Calculations on WMn4Al (#216) with DFT (r2SCAN) (remark: doubtful) yield a Poisson's ratio (Hill average) of 0.364, a longitudinal speed of sound in a polycrystal of 5.700 km/s, a transverse speed of sound in a polycrystal of 2.635 km/s and an elastic Debye temperature of 382.2 K.

With hybrid DFT (HSE06), we obtain for calcium scandium oxide (CaSc2O4) (#227) a Poisson's ratio (Hill average) of 0.331, a longitudinal speed of sound in a polycrystal of 7.963 km/s, a transverse speed of sound in a polycrystal of 4.005 km/s and an elastic Debye temperature of 564.7 K.

Calculations on caesium hexachloroniobate(V) (CsNbCl6) (#216) with DFT (PBEsol) yield a Poisson's ratio (Hill average) of 0.338, a longitudinal speed of sound in a polycrystal of 1.767 km/s, a transverse speed of sound in a polycrystal of 0.875 km/s and an elastic Debye temperature of 90.59 K.

Calculations on Rh7Ag (Fm-3m) with DFT (r2SCAN) yield a Poisson's ratio (Hill average) of 0.289, a longitudinal speed of sound in a polycrystal of 5.841 km/s, a transverse speed of sound in a polycrystal of 3.182 km/s and an elastic Debye temperature of 437.4 K.

With DFT (PBEsol), we obtain for VWNbRu (F-43m) a Poisson's ratio (Hill average) of 0.304, a longitudinal speed of sound in a polycrystal of 5.897 km/s, a transverse speed of sound in a polycrystal of 3.129 km/s and an elastic Debye temperature of 424.2 K.

With DFT (LDA), we obtain for AlYZn2 (#225) a Poisson's ratio (Hill average) of 0.387, a longitudinal speed of sound in a polycrystal of 4.356 km/s, a transverse speed of sound in a polycrystal of 1.869 km/s and an elastic Debye temperature of 245.0 K.

Calculations on WNi3 (#223) with DFT (PBEsol) yield a Poisson's ratio (Hill average) of 0.401, a longitudinal speed of sound in a polycrystal of 5.212 km/s, a transverse speed of sound in a polycrystal of 2.119 km/s and an elastic Debye temperature of 314.7 K.

With DFT (PBEsol), we obtain for IrYF6 (R-3) (remark: doubtful) a Poisson's ratio (Hill average) of -0.124 and a hole mass (harmonic mean over directions) of 4.311 m_e.